First-principles data

## L10 PdPt (P4/mmm)
r²SCAN results
Curie point temperature: 247 K
magnetic ordering temperature in the mean-field approximation: 313 K
Curie–Weiss θ: 313 K
magnon band width: 724 meV

## Co₂AuZn₃ (Cmmm)
r²SCAN results
Curie point temperature: 389 K
magnetic ordering temperature in the mean-field approximation: 505 K
Curie–Weiss θ: 505 K
magnon band width: 332 meV

## SrPd2F11 (I4/mcm)
r²SCAN results
Curie point temperature: 52 K
magnetic ordering temperature in the mean-field approximation: 95 K
Curie–Weiss θ: 95 K
magnon band width: 154 meV

## Sc8Ga2Ge (C2/m)
r²SCAN results
Curie point temperature: 116 K
magnetic ordering temperature in the mean-field approximation: 243 K
Curie–Weiss θ: 243 K
magnon band width: 186 meV

## VCrRuSi (F4̄3m)
r²SCAN results
Curie point temperature: 879 K
magnetic ordering temperature in the mean-field approximation: 1240 K
Curie–Weiss θ: -1040 K
magnon band width: 1140 meV

## Pt₂GaCrO₈ (Cmmm)
r²SCAN results
Curie point temperature: 69 K
magnetic ordering temperature in the mean-field approximation: 143 K
Curie–Weiss θ: 143 K
magnon band width: 117 meV

## Ni3Se4O10Cl2 (C2/m)
r2SCAN+U results
Curie point temperature: 10 K
magnetic ordering temperature in the mean-field approximation: 17 K
Curie–Weiss θ: -1.9 K
magnon band width: 7.9 meV
stiffness constant D in the magnon dispersion E = Dq²: 29 meV Å²
exchange stiffness constant Aex: 0.08 pJ/m

## BaNi₂F₆ (P3̄1m)
r2SCAN+U results
Curie point temperature: 0.56 K
magnetic ordering temperature in the mean-field approximation: 2.1 K
Curie–Weiss θ: 2.1 K
magnon band width: 1.3 meV